* Ge3TeSe2 in P3m1: r2SCAN with independent particles and HSE06's gap, where absorption reaches 1 per μm (remark: by direct transitions alone, 0.15 eV above the indirect gap) E(α = 1 μm⁻¹) 0.86 eV
* BrDyS in Pmmn: r2SCAN+rVV10 with independent particles and HSE06's gap, where absorption reaches 1 per μm (remark: 0.48 eV above the gap) E(α = 1 μm⁻¹) 4.23 eV